| Formula | Space group | Case | Method | Result |
|---|---|---|---|---|
| intermetallic NiAg2In | I4/mmm | on the lattice of AuAg2In | r2SCAN | net magnetic moment μ 0.00 Bohr magnetons per atom |
| CmH2I | R-3m | - | r2SCAN+rVV10 | abs(m_s) on Cm (SOC) 6.13 μ_B |